Computed values

When Na2TlPS4 in I-42m is calculated with r2SCAN+SOC, the unit cell volume is 398.4 Å³ and the number of atoms in the cell is 16.

When rhombohedral Ti2ZnN in R-3m, #166 is calculated with vdW-DF-C09, the unit cell volume (hexagonal axes, 12 atoms) is 151.9 Å³.

When orthorhombic ZnGaPS in Pmn2_1, #31 is calculated with r2SCAN, the unit cell volume is 159.8 Å³ and the number of atoms in the cell is 8.

We ran PET-OMat-S (machine-learned potential) on trigonal HgSnZnSe3 in P3m1, #156 and found that its unit cell volume (Z = 1) is 142.7 Å³.